Computed values

## WIrCo2, (010)-cut slab, thickness ≈ 9 Å, indexed as {10-10} in the underlying hexagonal cell, Ru substituted for the outermost Ir
PBEsol+DMFT results
linear specific heat coefficient γ: 19.408 mJ/(mol K²)

## glassy Co63Ti14Ta12B11
r²SCAN results
remark: a learned potential made the glass
vibrational entropy S_vib at 300 K: 3.40 k_B per atom
E_ZPE: 41.6 meV/atom

## Rb2IrCl6 (Fm-3m)
r2SCAN+rVV10 results
distance to the convex hull: 0.0 meV/atom
cohesion energy: 3.42 eV atom⁻¹
DOS at the Fermi level: 0.68 per eV per atom
bare Sommerfeld coefficient: 14.31 mJ/(mol K²)
ρ: 4.11 g/cm^3
E_form (SOC): -1.540 eV atom⁻¹
experimental value: formation enthalpy -290.9 kcal/mol (298 K)

## Ta2NiIr (I4/mmm)
r²SCAN results
distance to the convex hull: 104 meV/atom
cohesion energy: 7.34 eV atom⁻¹
DOS at the Fermi level: 0.63 per eV per atom
bare Sommerfeld coefficient: 6.00 mJ/(mol K²)
ρ: 16.99 g/cm^3
E_form (SOC): -0.425 eV atom⁻¹